* Ge2 Pb2 S1 Te3 (space group R3m, no. 160), (0001) in-plane biaxial strain of +3.6%, no out-of-plane cell relaxation: PBEsol ΔE vs. the undeformed cell 22.61 meV per atom, average of the two in-plane principal stresses (tension taken as positive) 3.337 GPa
* Ga1 In1 N1 Sb1 (space group R3m, no. 160): LDA calculated bandgap 0.00 eV
* F7 Fr2 K1 Mn2 (space group I4/mmm, no. 139): r²SCAN+U mean Bader atomic volume of francium 36.9 Å³, mean Bader atomic volume of potassium 19.4 Å³, mean Bader atomic volume of manganese 9.8 Å³, mean Bader atomic volume of fluorine 15.1 Å³
* Ba1 S3 Sb6 Sc6 Sr2 Zr6 (space group Pmmn, no. 59): r2SCAN volumetric mass density 5.53 g/cm³, energy relative to the most stable decomposition products 34 meV per atom, cohesive energy 4.88 eV atom⁻¹, total DOS at the Fermi energy 0.72 per eV per atom
* C15H14BrN2O3V (space group Pc, no. 7): r²SCAN+rVV10 energy spacing of the two uppermost valence bands 0.00 eV
* Pb3 Se4 Sn1 (space group I4/mmm, no. 139): HSE12s (remark: doubtful: the gap is so narrow that the bands may be crossed or inverted) calculated bandgap 0.14 eV
* ThZnGe2 (space group I4/mmm): r²SCAN+rVV10 mean atomic volume 20.8 Å3/atom
* BSe (boron monoselenide) (space group R3m, no. 160), atomically thin sheet, layer count 1: rev-vdW-DF2 CBM depth below vacuum 3.17 eV
* La4 O19 Os6 (space group I23, no. 197): r2SCAN net magnetic moment μ 0.07 μB/atom
* Ge2 Ni9 Sc1 (space group P4/mmm, no. 123): r2SCAN (remark: metallic, and in good metals electrons carry most of the heat) ratio of bulk to shear moduli (K/G) 2.30, longitudinal sound velocity v_L 5.94 km/s, sound velocity v_T (shear mode) 3.12 km/s, average sound velocity 3.49 km/s, Debye temperature 460 K, minimal lattice thermal conductivity (k_min) 1.3 W/(m·K)
* TlHg5Cl11 (space group C2/m), electrons: HSE06 + spin-orbit coupling S at carrier concentration 1e+18 cm⁻³ and T = 900 K -589 μV K⁻¹, S at carrier concentration 1e+19 cm⁻³ and T = 900 K -392 μV K⁻¹, S at carrier concentration 1e+20 cm⁻³ and T = 900 K -202 μV K⁻¹
* Al2 Cu2 Se1 Te3 (space group C2, no. 5), substitutional Er on the Cu site, in the growth environment that most promotes this defect: r²SCAN+rVV10 with HSE06 band edges (remark: further charges may be stable) formation energy with the Fermi level at midgap 3.72 eV
* film of Ag (111) on NaF (001): r²SCAN+rVV10 with HSE06 band edges n-SBH 4.33 eV
* ordered Mg0.75Zn0.25O (space group Pm-3m, no. 221): PBEsol (remark: without LO-TO splitting) maximum zone-center phonon frequency (no LO-TO splitting) 517 cm^-1
* SrCO3 (strontium carbonate) (space group R3m, no. 160), -2.25% (11-20) biaxial strain: HSE06 calculated bandgap 6.35 eV
* Na2CuV2O4F6·2H2O (space group P2_1/c, no. 14): r²SCAN shifted to the HSE06 gap long-wavelength refractive index 1.70, ε_inf 2.90, index of refraction at 589 nm 1.73, long-wavelength Δn 0.240, Δn at 589 nm 0.263, ν_d 35
* Sn5S6 (space group C2/m), (010) surface, 5.6 Å film: optB86b-vdW (remark: doubtful: it includes the strain energy of another functional's geometry) E_surf 0.77 J m-2
* C5 Ge7 Pb4 (space group Pm, no. 6), under 10 GPa: r²SCAN-L calculated bandgap 0.00 eV
* Ba2 Ca1 Rh1 Sr1 (space group P4/mmm, no. 123): r2SCAN elastic modulus c11 35.5 GPa, elastic modulus c12 10.7 GPa, elastic modulus c13 12.7 GPa, elastic modulus c33 35.0 GPa, elastic modulus c44 12.0 GPa, elastic modulus c66 9.8 GPa
* I6 Mn1 Pa1 (space group C2/m, no. 12): HSE06 calculated bandgap 2.95 eV
* Sr6Se5 (space group C2/m): r²SCAN+rVV10 m*_DOS (electrons) 1.3 m_e, effective conduction band density of states (300 K) 3.6e+19 cm⁻³, energy difference between the first and second conduction bands 0.44 eV, hole eff. mass 3.6 m_e, hole density-of-states effective mass 8.3 m_e, 300 K effective density of valence-band states N_V 6e+20 cm⁻³
* Cu5 Mn1 Pt2 (space group Pbam, no. 55): r2SCAN Fermi-level density of states g(E_F) in the presence of SOC 0.28 per eV per atom, SOC-corrected cohesive energy 4.36 eV atom⁻¹
* Al3 Rh1 Ru3 Ti1 (space group P4mm, no. 99), substitutional Hf on the Ti site, 1/4 substitution: r²SCAN+rVV10 density of electronic states g(E) within roughly 0.4 eV on either side of the Fermi level 0.509 states/eV per atom
* Sr4TaNbN2O6 (space group Amm2): rSCAN (remark: doubtful: it includes the strain energy of another functional's geometry) formation energy per atom -2.75 eV atom⁻¹
* Br1 Cr2 I1 Se2 (space group Pmm2, no. 25): r²SCAN+rVV10 electron mass parallel to the b-axis 0.23 m_e, a-axis electron effective mass 6.2 m_e, effective mass of electrons along the crystallographic c axis 14 m_e
* (121) Ni4 Pt1 surface (space group I4/m, no. 87), outermost layer Ni4 Pt1, subsurface Ni4 Pt1: r2SCAN electron work function 4.93 eV
* YPdCuGe2 (space group I-4m2): r2SCAN real permittivity ε′ at 633 nm -1.2, imaginary part of the dielectric constant at a wavelength of 633 nm 15
* As1 Cd2 Na3 O6 (space group C2/m, no. 12), substitutional Mo on the As site, in the growth environment that most promotes this defect: r²SCAN with HSE06 band edges (remark: further charges may be stable) formation energy with the Fermi level at midgap -0.68 eV
* SrO2 (strontium dioxide) (space group Pnma, no. 62), -1.6% (001) biaxial strain: HSE06 calculated lowest direct bandgap 4.728 eV, median optical transition energy E_med 11.60 eV
* Cd1 Lu2 Se4 (space group Fd-3m, no. 227): r²SCAN+rVV10 average electron effective mass 0.21 m_e
* Al4 S7 Zn1 (space group Pmn2_1, no. 31): r²SCAN+rVV10 effective mass of electrons along the crystallographic c axis 0.41 m_e, a-axis electron effective mass 0.68 m_e, electron mass parallel to the b-axis 0.71 m_e
* La2NiVO6 (space group R-3), at 4.5 GPa: r2SCAN a-axis lattice constant 5.503 Å, length of lattice vector c 13.19 Å, volumetric mass density 6.963 g/cm³, average nearest-neighbor distance 2.019 Å, shortest O nearest-neighbour distance 1.911 Å, maximum first-shell bond length around oxygen 2.017 Å